First-principles data

crystal; space group; theory; result
LaFeZnAl2; P4/mmm, tetragonal; r²SCAN; "elastic tensor component C11 207 GPa; elastic tensor component C12 0.2 GPa; elastic tensor component C13 10.7 GPa; elastic tensor component C33 211 GPa; elastic tensor component C44 29.9 GPa; elastic tensor component C66 27.9 GPa"
Li4(OH)3Br; P2_1/m, monoclinic; r²SCAN; "elastic tensor component C44 6.8 GPa; elastic tensor component C55 9.0 GPa; elastic tensor component C66 14.7 GPa; elastic tensor component C15 5.5 GPa; elastic tensor component C25 2.4 GPa; elastic tensor component C35 5.4 GPa"
AgZnNi2F8; C2/m, monoclinic; r²SCAN+U; "elastic tensor component C44 21.1 GPa; elastic tensor component C55 40.7 GPa; elastic tensor component C66 10.4 GPa; elastic tensor component C15 12.1 GPa; elastic tensor component C25 5.0 GPa; elastic tensor component C35 2.5 GPa"
LaZrPt; P4/nmm, tetragonal; r²SCAN; "elastic tensor component C11 136 GPa; elastic tensor component C12 60.8 GPa; elastic tensor component C13 71.5 GPa; elastic tensor component C33 144 GPa; elastic tensor component C44 15.1 GPa; elastic tensor component C66 37.2 GPa"
CH5PO3N2; P-1, triclinic; r²SCAN+rVV10; "elastic tensor component C24 -0.6 GPa; elastic tensor component C25 -6.4 GPa; elastic tensor component C26 -17.5 GPa; elastic tensor component C34 -1.0 GPa; elastic tensor component C35 -12.3 GPa; elastic tensor component C36 -0.3 GPa"
HfPdSb; Pnma; r²SCAN; "elastic tensor component C11 174 GPa; elastic tensor component C12 128 GPa; elastic tensor component C13 104 GPa; elastic tensor component C22 176 GPa; elastic tensor component C23 126 GPa; elastic tensor component C33 212 GPa"
CaAg(SeO3)2; C2/c; r²SCAN; elastic tensor component C46 0.0 GPa
Ca2Zn5In; Cmcm; r²SCAN; "elastic tensor component C44 14.7 GPa; elastic tensor component C55 34.9 GPa; elastic tensor component C66 23.7 GPa"